Calculated properties

[r²SCAN+U] Cs4Np3O10 [I4/mmm]: mean Bader effective charge QB of Cs = 0.84 e, mean Bader effective charge QB of Np = 2.71 e, mean Bader effective charge QB of O = -1.15 e
[r²SCAN+rVV10] BaSc2P2 [P-3m1]: total magnetic moment per atom = 0.00 μB/atom
[r²SCAN] hexagonal lanthana, carbon substitutional on lanthanum (remark: C_La(-3) can rearrange into a lower defect; C_La can rearrange into a lower defect; the host may rearrange around C_La(-3)): E(+/3-) - E_VBM = 3.25 eV
[r²SCAN+rVV10] TlGeCl3 [P21/m]: conduction-band effective mass = 1.00 mₑ
[r²SCAN with spin–orbit coupling] Co4NiRh2Pt2 [C2/m]: orbital magnetic moment of nickel with spins along the b axis = 0.038 μB
[r²SCAN+U] CuMnAu2O6 [C2/c]: electric field gradient Vzz at Cu = 13.5 ×10²¹ V/m², electric field gradient asymmetry η at the copper nucleus = 0.08, magnitude of e²qQ/h at the Cu site = 72.0 MHz, highest zero-field quadrupole resonance frequency of the Cu nuclei = 36.0 MHz, electric field gradient Vzz at Mn = -1.45 ×10²¹ V/m², electric field gradient asymmetry η at the manganese nucleus = 0.71
[r²SCAN, harmonic] Ta3Lu2N4 [I4/mmm, No. 139]: maximum phonon wavenumber at the r2SCAN level = 690 cm-1, r2SCAN minimum phonon frequency ω_min over cell-doubling modes (< 0 if imaginary) = 21 cm-1, r2SCAN upper-to-lower edge frequency ratio of the lowest phonon band gap (1 if no gap) = 1.29
[r²SCAN] YOS [Cmce, No. 64]: formation energy per atom = -2.89 eV/atom
[r²SCAN] Au3RhLa2 [Pmm2, No. 25]: mean ε2 over 800–2500 nm (interband only, no Drude term) = 32
[r²SCAN+rVV10] CrPd2O6 [P-1, No. 2]: one-dimensional rms displacement of Pd atoms at 0 K = 0.031 Å, one-dimensional rms displacement of Cr atoms at 0 K = 0.045 Å, one-dimensional rms displacement of O atoms at 0 K = 0.053 Å
[r²SCAN] CdPbTeO6 [P-31c, No. 163]: E_above_hull = 20 meV per atom, cohesion energy = 3.69 eV/atom, calculated density = 7.48 g/cc, formation energy E_f calculated with spin–orbit coupling (SOC) = -1.075 eV/atom
[r²SCAN+rVV10] tetragonal Cr5B3 (001)/monoclinic AlGa3N4 (010) [wurtzite (11-20)] junction (remark: this method failed a lab check: work of separation): separation work = 3.98 J/m^2